{"formula": "In3AuPd2", "sg": "P-3m1, trigonal", "xc": "BEEF-vdW", "formation enthalpy [eV/atom]": -0.3}